Calculated properties

At the r²SCAN level, HfAu2Zn (P63/mmc) shows a Drude plasma energy ħΩ_p of 3.78 eV, a root mean square (RMS) electron velocity on the Fermi surface of 4.03 ×10⁵ m/s, a product of electrical resistivity ρ and carrier mean free path λ of 16.4 ×10⁻¹⁶ Ω m², a minimum plasma energy ħω_p of 2.98 eV, a maximum plasma frequency of 4.12 eV and a resistivity scaling figure of merit ρλ for the best axis of 14.9 ×10⁻¹⁶ Ω m².
According to r2SCAN with HSE06 band edges, the Mn$_\text{Hf}$ defect in HfGe$_{2}$O$_{6}$ (#15) (remark: further charges may be stable) has a no. of unpaired electrons for defect charge 0 of 3, a no. of unpaired electrons for defect charge -1 of 4 and a no. of unpaired electrons for defect charge -2 of 5.
According to r²SCAN, CsCl-type CaCd has a computed energy gap of 0.0 eV.
At the r2SCAN+U and HSE06 level, Sr3Ta2VO9 (P-3m1) shows a band center of the strongest IR absorption of 594 cm^-1, an intensity of the strongest infrared line of 3087 km/mol, a sum of infrared (IR) band intensities of 16072 km/mol and a wavenumber of the highest-lying longitudinal polar phonon of 856 cm^-1.
At the r²SCAN level, AuGeSiP$_{3}$ (#8) shows an electronic DOS at the Fermi energy of 0.10 per eV per atom.
At the r2SCAN+rVV10 with HSE06 band edges level, the V$_\text{In}$ defect in In$_{4}$Se$_{3}$ (#58) (Wyckoff position 4g (0.1, 0.43, 0), chemical potential limit giving the lowest defect formation energy) shows a defect formation energy of the 0 charge state for E$_{F}$ at the valence band edge of 0.78 eV and a defect formation energy of the -1 charge state for E$_{F}$ at the valence band edge of 0.79 eV.
According to PBEsol, TaRh5 (Cmmm) has a lowest zone-center optical phonon frequency (negative if imaginary) of 134.5 cm^-1.
According to HSE06 with spin–orbit coupling, positive charge carriers (holes) in BiI$_{3}$ (#162) has a Seebeck coefficient at 600 K and a carrier concentration of 1e+18 cm⁻³ of 704 uV/K, a Seebeck coefficient at 600 K and a carrier concentration of 1e+19 cm⁻³ of 506 uV/K, a Seebeck coefficient at 600 K and a carrier concentration of 1e+20 cm⁻³ of 313 uV/K and a Seebeck coefficient at 600 K and a carrier concentration of 1e+21 cm⁻³ of 138 uV/K.
According to r2SCAN+U, CrRuF$_{6}$ (#148) has a Cr magnetic moment of 2.43 Bohr magnetons and a Ru magnetic moment of -0.64 Bohr magnetons.
At the r2SCAN with spin–orbit coupling level, Ta$_{2}$Rh$_{2}$GaSb (#122) (remark: The undoped crystal's own electrons and holes change the coefficient by 10 μV/K or more up to 10¹⁹ per cm³ at 900 K, and the second set's often at heavier doping and lower temperature too. Those values, of which some even have their sign reversed, hang on the gap, and on giving electrons and holes the same relaxation time. HSE06 gives these bands a gap of 1.27 eV) shows a carrier concentration n = p in the undoped material at 600 K of 1.4e+16 per cm³ and a carrier concentration n = p in the undoped material at 900 K of 7.2e+17 per cm³.
According to HSE06, NaBaP$_{3}$O$_{6}$N$_{3}$H$_{3}$ (#12) has a computed energy gap of 6.6 eV.
At the r2SCAN+rVV10 with HSE06 band edges level, tetragonal SnO$_{2}$(110) covered by antifluorite Na$_{2}$O(110), coincidence cell 2 shows a valence band offset of Na$_{2}$O with respect to SnO$_{2}$ of 1.37 eV and a conduction band offset of Na$_{2}$O with respect to SnO$_{2}$ of 2.10 eV.